MACE-MPA-0+D3(BJ) (machine-learned potential) run on orthorhombic Sc3TaO7 in C2221 finished: volume of the unit cell (44 atoms) = 515.9 Å³, volume per atom = 11.72 Å³
DFT (r2SCAN) run on rhombohedral Tl3Se2 in R-3m finished: volume of the unit cell (hexagonal axes) = 451.8 Å³, number of atoms in the cell = 15
r²SCAN+U run on rhombohedral Bi2NiMnO6 in R-3 finished: unit-cell volume (hexagonal axes) = 354.0 Å³, number of atoms in the cell = 30, volume per atom = 11.80 Å³
PET-OMat-S+D3(BJ) (machine-learned potential) run on trigonal In3P2As in P3m1 finished: conventional cell volume = 159.2 Å³, number of atoms in the cell = 6